With r2SCAN+rVV10, we obtain for Th2SbN2 (I4/mmm) a cell volume of 225.8 Å³, a number of formula units Z of 2 and a volume per atom of 22.58 Å³.
With r2SCAN+rVV10, we obtain for FeMoSi2N4F2 (Cm) a cell volume (40 atoms) of 428.4 Å³ and a volume per atom of 10.71 Å³.
With GGA-PBEsol, we obtain for NbAuAl (I4mm) a cell volume of 97.78 Å³ and a number of formula units Z of 2.
With GGA-PBEsol, we obtain for BaSr2V2O8 (R3m) a cell volume (hexagonal axes, Z = 3) of 564.1 Å³ and a volume per atom of 14.46 Å³.
Calculations on diiron silicide (P-3m1) with r²SCAN yield a cell volume (Z = 2) of 63.18 Å³.
Calculations on TiV2Fe (Immm) with GGA-PBEsol yield a cell volume of 101.6 Å³ and a number of formula units Z of 2.
Calculations on C15 ScAl2 (Fd-3m) with B3LYP yield a cell volume of 438.2 Å³, a number of atoms in the cell of 24 and a volume per atom of 18.26 Å³.
With GGA-PBE, we obtain for tin (Fm-3m) a cell volume (4 atoms) of 112.0 Å³ and a volume per atom of 27.99 Å³.
With r²SCAN, we obtain for Nb3Co8Al (R3m) a cell volume (hexagonal axes, 36 atoms) of 459.4 Å³ and a volume per atom of 12.76 Å³.
Calculations on ordered CGe0.5Si3.5 (R3m) with r²SCAN yield a cell volume (hexagonal axes) of 484.6 Å³, a number of atoms in the cell of 30 and a volume per atom of 16.15 Å³.
With SevenNet-0 (machine-learned potential), we obtain for Zr3CrN4 (Pm-3m) a cell volume (8 atoms) of 93.05 Å³.
With r²SCAN, we obtain for HoOs2B2 (Fddd) a cell volume of 577.6 Å³ and a number of formula units Z of 8.
Calculations on AcLaTl2Se3S (Pm) with MACE-MPA-0 (machine-learned potential) yield a cell volume (Z = 1) of 268.1 Å³.
Calculations on BaInGe (P3m1) with PET-OMat-S (machine-learned potential) yield a cell volume (Z = 1) of 98.00 Å³.
With r²SCAN, we obtain for Na2Ca3Al2F14 (I213) a cell volume (84 atoms) of 1061 Å³.
With GGA-PBEsol, we obtain for cubic perovskite RbMgF3 (Pm-3m) a cell volume of 66.67 Å³ and a number of formula units Z of 1.
With DFT-LDA, we obtain for NbNi2 (Fd-3m) a cell volume (Z = 8) of 295.3 Å³.
With r2SCAN+rVV10, we obtain for Ba4Fe2Te4Br5 (I4/m) a cell volume of 1037 Å³ and a number of formula units Z of 2.
Calculations on Cs2LiInF6 (Fm-3m) with PBE0 yield a cell volume of 671.2 Å³ and a number of formula units Z of 4.
Calculations on NbV5 (P-3m1) with AM05 yield a cell volume of 82.68 Å³ and a number of formula units Z of 1.
Calculations on Ga7As4Sb3 (R3m) with r²SCAN yield a cell volume (hexagonal axes, Z = 3) of 1064 Å³.
With GGA-PBE, we obtain for Zn2SnGeO6 (R3) a cell volume (hexagonal axes) of 331.9 Å³ and a number of formula units Z of 3.
With r2SCAN+U, we obtain for NaCrTi2O6 (C2/c) a cell volume of 492.8 Å³ and a number of atoms in the cell of 40.
Calculations on Nb5SbO6 (I4/mmm) with MACE-MPA-0 (machine-learned potential) yield a cell volume of 324.7 Å³ and a number of atoms in the cell of 24.